Simulation summary

According to SevenNet-0 (machine-learned potential), NbAgCuAl (P4mm) (remark: doubtful: it relaxed to a cell whose proportions differ from the given one's by over 8%) has an E_form of -0.12 eV per atom.